formula; space group; system; method; remark; result
ScNb4C4; I4/m, tetragonal; -; r2SCAN meta-GGA; -; "interband ε2 (0.5 eV) 46; interband ε2 (0.75 eV) 46; interband ε2 (1 eV) 36; interband ε2 (1.25 eV) 32; interband ε2 (1.5 eV) 24; interband ε2 (2 eV) 21"
Ca3Sc2(SeO3)6; R-3c, rhombohedral; -; r2SCAN meta-GGA; -; "electrons per atom (filled shells, Sc 3d) 1.1; band centre from the valence band top (filled shells, Sc 3d) -3.36 eV; electrons per atom (filled shells, Se 4p) 2.1; band centre from the valence band top (filled shells, Se 4p) -4.83 eV; electrons per atom (filled shells, O 2p) 5.0; band centre from the valence band top (filled shells, O 2p) -2.64 eV"
shortite Na2Ca2(CO3)3; -; electrons as charge carriers; HSE06 + SOC; -; "Seebeck coefficient at 300 K (doping 1e+18 per cm³) -453 μV/K; Seebeck coefficient at 300 K (doping 1e+19 per cm³) -259 μV/K; Seebeck coefficient at 300 K (doping 1e+20 per cm³) -95 μV/K; Seebeck coefficient at 300 K (doping 1e+21 per cm³) -21 μV/K"
SrVO2(SeO3)F; Pbca; interstitial H; r²SCAN with HSE06 band edges; further charges may be stable; emission width at 300 K (hole capture at charge 0) 0.66 eV
Ti2ReAl3; P63/mmc, hexagonal; -; r2SCAN meta-GGA; -; "density 6.38 g/cm³; energy above competing phases 72 meV/atom; cohesive energy 5.03 eV/atom; states at Fermi level 0.54 per eV per atom"
Y3Au2Ga; P4/mmm, tetragonal; -; SG4; -; density of states within about 0.2 eV of the Fermi level 0.599 states/eV per atom
ordered AuSe0.5S0.5; Cm, monoclinic; electrons as charge carriers; r²SCAN + SOC; The undoped crystal's own electrons and holes change the coefficient by 10 μV/K or more up to 10¹⁸ per cm³ at 300 K, up to 10¹⁹ at 600 K and up to 10²⁰ at 900 K, and the second set's often at heavier doping and lower temperature too. Those values hang on the gap, and on giving electrons and holes the same relaxation time. r2SCAN usually makes a gap too narrow. HSE06 gives these bands a gap of 0.55 eV; "Seebeck coefficient at 900 K (doping 1e+18 per cm³) -97 μV/K; Seebeck coefficient at 900 K (doping 1e+19 per cm³) -127 μV/K; Seebeck coefficient at 900 K (doping 1e+20 per cm³) -186 μV/K; Seebeck coefficient at 900 K (doping 1e+21 per cm³) -71 μV/K"
V6FeGa; Pm-3, cubic; -; r2SCAN meta-GGA; -; "magnetisation 0.077 T; spin polarisation at Fermi level -3 %"
orthorhombic SnSe(0 1 1) surface; Pnma, orthorhombic; Sn termination above Se; r²SCAN+rVV10; -; outer atoms move out from slab middle (Sn) -0.52 Å
C6H6N4S4; C2/c; -; r²SCAN+rVV10; -; mean electron mass 3.60 electron masses
Co2C; Pnnm, orthorhombic; -; r2SCAN meta-GGA; -; "interband ε2 (0.5 eV) 52; interband ε2 (0.75 eV) 48; interband ε2 (1 eV) 35; interband ε2 (1.25 eV) 30; interband ε2 (1.5 eV) 27; interband ε2 (2 eV) 18"
Ac4N2Se2O; Cm, monoclinic; -; DFT (PBEsol); -; bulk modulus 49 GPa